Calculations on Fm-3m Pt(111) on P41212 TeO2(101) with r2SCAN+rVV10 (remark: this method failed a lab check: work of separation) yield a work of separation of 0.971 J/m². Calculations on yuanjiangite (AuSn) with r2SCAN yield an enthalpy of formation of -0.13 eV per atom. As measured, it has a formation enthalpy of -30.5 kJ/mol (hexagonal, 298 K). Calculations on CuSi2P3 [Cmc21] with HSEsol yield a total magnetic moment per atom of 0.00 μB/atom. Calculations on a nanosheet of Hf$_{3}$TiS$_{2}$Se$_{6}$ [C2/m, monoclinic] (1L) with rVV10 yield a cleaving energy of 0.38 J/m².